Calculated properties

Lu3Ir2Ge3 (space group Cmcm) by DFT (r2SCAN) -> energy above hull 2 meV/atom, cohesive energy 5.84 eV/atom, states at Fermi level 0.34 per eV per atom, unenhanced Sommerfeld coefficient 6.48 mJ/(mol K²), density 12.29 g/cm³, formation energy with spin-orbit coupling -0.982 eV/atom
Sc2AgAu4Al (space group R-3m) by DFT (r2SCAN) -> energy above hull 48 meV/atom, cohesive energy 4.19 eV/atom, states at Fermi level 0.46 per eV per atom, unenhanced Sommerfeld coefficient 8.64 mJ/(mol K²), density 11.79 g/cm³, formation energy with spin-orbit coupling -0.682 eV/atom
ScMgZrIr (space group F-43m) by DFT (r2SCAN) -> energy above hull 95 meV/atom, cohesive energy 5.17 eV/atom, states at Fermi level 0.18 per eV per atom, unenhanced Sommerfeld coefficient 1.68 mJ/(mol K²), density 7.79 g/cm³, formation energy with spin-orbit coupling -0.537 eV/atom
Zr4CoNiBi2 (space group Pm) by DFT (r2SCAN) -> energy above hull 85 meV/atom, cohesive energy 4.96 eV/atom, states at Fermi level 0.59 per eV per atom, unenhanced Sommerfeld coefficient 11.20 mJ/(mol K²), density 8.95 g/cm³, formation energy with spin-orbit coupling -0.354 eV/atom
LiBa4Tl3 (space group R-3m) by DFT (r2SCAN) -> energy above hull 18 meV/atom, cohesive energy 2.41 eV/atom, states at Fermi level 0.60 per eV per atom, unenhanced Sommerfeld coefficient 11.28 mJ/(mol K²), density 6.13 g/cm³, formation energy with spin-orbit coupling -0.451 eV/atom
AgNi2VSe4 (space group P-42m) by DFT (r2SCAN) -> energy above hull 32 meV/atom, cohesive energy 3.86 eV/atom, states at Fermi level 0.43 per eV per atom, unenhanced Sommerfeld coefficient 8.00 mJ/(mol K²), density 5.34 g/cm³
Sc3Cu9Ga2 (space group Immm) by DFT (r2SCAN) -> energy above hull 80 meV/atom, cohesive energy 4.00 eV/atom, states at Fermi level 0.47 per eV per atom, unenhanced Sommerfeld coefficient 15.5 mJ/(mol K²), density 6.90 g/cm³
Sr3AgZn3 (space group C2/m) by DFT (r2SCAN) -> energy above hull 23 meV/atom, cohesive energy 2.03 eV/atom, states at Fermi level 0.72 per eV per atom, unenhanced Sommerfeld coefficient 11.83 mJ/(mol K²), density 4.74 g/cm³
Sr2Ru2Si2B (space group C2/m) by DFT (r2SCAN) -> energy above hull 56 meV/atom, cohesive energy 5.12 eV/atom, states at Fermi level 0.41 per eV per atom, unenhanced Sommerfeld coefficient 6.72 mJ/(mol K²), density 5.16 g/cm³
Ca3Cu4Zn2 (space group C2/m) by DFT (r2SCAN) -> energy above hull 0.0 meV/atom, cohesive energy 2.94 eV/atom, states at Fermi level 0.50 per eV per atom, unenhanced Sommerfeld coefficient 10.53 mJ/(mol K²), density 4.74 g/cm³
V3Mn8In (space group P3m1) by DFT (r2SCAN) -> energy above hull 189 meV/atom, cohesive energy 3.46 eV/atom, states at Fermi level 0.76 per eV per atom, unenhanced Sommerfeld coefficient 21.4 mJ/(mol K²), density 6.76 g/cm³
Ca2LaPt (space group Pnma) by DFT (r2SCAN) -> energy above hull 44 meV/atom, cohesive energy 4.08 eV/atom, states at Fermi level 0.89 per eV per atom, unenhanced Sommerfeld coefficient 8.36 mJ/(mol K²), density 5.45 g/cm³, formation energy with spin-orbit coupling -0.613 eV/atom
Au2InSn (space group Pm) by DFT (r2SCAN) -> energy above hull 29 meV/atom, cohesive energy 3.31 eV/atom, states at Fermi level 0.33 per eV per atom, unenhanced Sommerfeld coefficient 3.16 mJ/(mol K²), density 11.98 g/cm³, formation energy with spin-orbit coupling -0.188 eV/atom
Sc2W4Al3C3 i-MAX phase (space group C2/c) by DFT (r2SCAN) -> energy above hull 0.0 meV/atom, cohesive energy 6.51 eV/atom, states at Fermi level 0.52 per eV per atom, unenhanced Sommerfeld coefficient 14.8 mJ/(mol K²), density 9.23 g/cm³, formation energy with spin-orbit coupling -0.372 eV/atom
La3YIn4 (space group P4/mmm) by DFT (r2SCAN) -> energy above hull 19 meV/atom, cohesive energy 3.82 eV/atom, states at Fermi level 0.41 per eV per atom, unenhanced Sommerfeld coefficient 7.76 mJ/(mol K²), density 6.72 g/cm³
MnIr3 (space group P63/mmc) by DFT (r2SCAN) -> energy above hull 54 meV/atom, cohesive energy 6.35 eV/atom, states at Fermi level 0.95 per eV per atom, unenhanced Sommerfeld coefficient 8.96 mJ/(mol K²), density 18.88 g/cm³, formation energy with spin-orbit coupling -0.205 eV/atom
La2Pt9Ga16 (space group Immm) by DFT (r2SCAN) -> energy above hull 10 meV/atom, cohesive energy 4.65 eV/atom, states at Fermi level 0.31 per eV per atom, unenhanced Sommerfeld coefficient 20.0 mJ/(mol K²), density 11.2 g/cm³, formation energy with spin-orbit coupling -0.770 eV/atom
Ti5Ru4Al (space group P4/mmm) by DFT (r2SCAN) -> energy above hull 30 meV/atom, cohesive energy 5.95 eV/atom, states at Fermi level 0.45 per eV per atom, unenhanced Sommerfeld coefficient 10.7 mJ/(mol K²), density 7.58 g/cm³
Ag2As3Se6 (space group C2/m) by DFT (r2SCAN) -> energy above hull 62 meV/atom, cohesive energy 2.76 eV/atom, states at Fermi level 0.36 per eV per atom, unenhanced Sommerfeld coefficient 9.3 mJ/(mol K²), density 6.14 g/cm³
RbCu2OsCl8 (space group P-1) by r²SCAN+rVV10 -> energy above hull 49 meV/atom, cohesive energy 3.34 eV/atom, states at Fermi level 0.16 per eV per atom, unenhanced Sommerfeld coefficient 4.6 mJ/(mol K²), density 3.79 g/cm³, formation energy with spin-orbit coupling -0.996 eV/atom
Fe3N (space group C222_1) by DFT (r2SCAN) -> energy above hull 76 meV/atom, cohesive energy 4.71 eV/atom, states at Fermi level 0.44 per eV per atom, unenhanced Sommerfeld coefficient 4.16 mJ/(mol K²), density 7.20 g/cm³ [lab value: Fe3N (P6322): density = 7.36 g/cm³]
Yb2CdO2(SO4) (space group P-1) by DFT (r2SCAN) -> energy above hull 215 meV/atom, cohesive energy 4.76 eV/atom, states at Fermi level 0.88 per eV per atom, unenhanced Sommerfeld coefficient 20.7 mJ/(mol K²), density 6.66 g/cm³, formation energy with spin-orbit coupling -2.257 eV/atom
YCoIrSi2 (space group I-4m2) by DFT (r2SCAN) -> energy above hull 0.0 meV/atom, cohesive energy 6.03 eV/atom, states at Fermi level 0.37 per eV per atom, unenhanced Sommerfeld coefficient 4.35 mJ/(mol K²), density 8.49 g/cm³, formation energy with spin-orbit coupling -0.964 eV/atom
FeCo2Ga4 (space group I4/mmm) by DFT (r2SCAN) -> energy above hull 78 meV/atom, cohesive energy 3.76 eV/atom, states at Fermi level 0.30 per eV per atom, unenhanced Sommerfeld coefficient 4.90 mJ/(mol K²), density 8.09 g/cm³
YPd4As2 (space group Cmmm) by DFT (r2SCAN) -> energy above hull 80 meV/atom, cohesive energy 4.45 eV/atom, states at Fermi level 0.38 per eV per atom, unenhanced Sommerfeld coefficient 6.23 mJ/(mol K²), density 8.99 g/cm³
LaCu2Al4 (space group Pnma) by DFT (r2SCAN) -> energy above hull 16 meV/atom, cohesive energy 4.16 eV/atom, states at Fermi level 0.27 per eV per atom, unenhanced Sommerfeld coefficient 4.48 mJ/(mol K²), density 5.00 g/cm³
La2Pt9In (space group Cmmm) by DFT (r2SCAN) -> energy above hull 0.0 meV/atom, cohesive energy 5.99 eV/atom, states at Fermi level 0.51 per eV per atom, unenhanced Sommerfeld coefficient 14.4 mJ/(mol K²), density 15.54 g/cm³, formation energy with spin-orbit coupling -0.840 eV/atom
ScHfIr6 (space group P4/mmm) by DFT (r2SCAN) -> energy above hull 8 meV/atom, cohesive energy 7.39 eV/atom, states at Fermi level 0.99 per eV per atom, unenhanced Sommerfeld coefficient 18.72 mJ/(mol K²), density 18.82 g/cm³, formation energy with spin-orbit coupling -0.744 eV/atom
Ca2CuN2 (space group I4/mmm) by DFT (r2SCAN) -> energy above hull 31 meV/atom, cohesive energy 4.23 eV/atom, states at Fermi level 0.52 per eV per atom, unenhanced Sommerfeld coefficient 6.20 mJ/(mol K²), density 3.70 g/cm³
Sc4MgPd2Ag (space group R-3m) by DFT (r2SCAN) -> energy above hull 52 meV/atom, cohesive energy 4.11 eV/atom, states at Fermi level 0.69 per eV per atom, unenhanced Sommerfeld coefficient 12.96 mJ/(mol K²), density 5.62 g/cm³
Ca2PtCu2 (space group Immm) by DFT (r2SCAN) -> energy above hull 48 meV/atom, cohesive energy 4.00 eV/atom, states at Fermi level 0.45 per eV per atom, unenhanced Sommerfeld coefficient 5.35 mJ/(mol K²), density 6.75 g/cm³, formation energy with spin-orbit coupling -0.456 eV/atom
Ni7Si2P5 (space group Pbcn) by DFT (r2SCAN) -> energy above hull 51 meV/atom, cohesive energy 4.64 eV/atom, states at Fermi level 0.32 per eV per atom, unenhanced Sommerfeld coefficient 10.6 mJ/(mol K²), density 6.03 g/cm³